First-principles data

Crystal, Space group, Method, Remark, Magnetic moment per formula unit [μB]
silver copper fluoride Ag2CuF6, "P2_1/c, monoclinic", r2SCAN, -, 0.00
nickel manganese nitride NiMn2N2, "I4/mmm, tetragonal", r2SCAN, -, 0.13
lanthanum bismuth iodide La2BiI2, "P-3m1, trigonal", vdW-DF-cx, -, 0.00
As4Se4, "P2_1/c, monoclinic", r2SCAN+D4, -, 0.00
cadmium palladium oxide CdPd3O4, "Pm-3n, cubic", r2SCAN, -, 0.00
magnesium manganese iron oxide Mg2MnFe2O5, "P1, triclinic", r2SCAN, -, 0.00
γ-Na2BeF4, -, r2SCAN+rVV10, -, 0.00
GdPd3, Pm-3m, LDA, in its own antiferromagnetic order, 0.00
Cu2CoSnS4, I-42m, RPBE, in its own antiferromagnetic order, 0.00
Mn4FePtNi4 intermetallic, "P4mm, tetragonal", optB88-vdW, another spin order may be lower, 19.48
Mg5As2Te2, "P-3m1, trigonal", r2SCAN+rVV10, -, 0.00
cesium silver fluoride CsAgF3, "I4/mcm, tetragonal", r2SCAN+rVV10, -, 0.00
Mn2CoPd intermetallic, "Fm-3m, cubic", r2SCAN, -, 9.27
FeB-type ThSi, -, r2SCAN, -, 0.00
Y8Co4PdSi4I7, "R3m, rhombohedral", r2SCANh, the magnetic order is undecided, 0.92
bismuth vanadium oxide BiVO4, "Amm2, orthorhombic", PBE, -, 0.00
Mn4FeAl5 intermetallic, "P4/mmm, tetragonal", r2SCAN, -, 0.00
sodium tin selenide Na6Sn2Se7, "C2/c, monoclinic", r2SCAN+rVV10, -, 0.00
CsRb2As, Fm-3m, r2SCAN, -, 0.00
barium strontium ruthenium sulfide Ba2SrRuS6, "I4/m, tetragonal", PBEsol, -, 0.41
yttrium cobalt nickel oxide YCo2NiO6, "Cmcm, orthorhombic", PBE+U, another spin order may be lower, 5.0
niobium vanadium oxide Nb3VO10, "P-4, tetragonal", r2SCAN, -, 0.00
CoMoCl5, C2/m, PBE, -, 0.00
RhSn2 intermetallic, "I4/mcm, tetragonal", r2SCAN, -, 0.00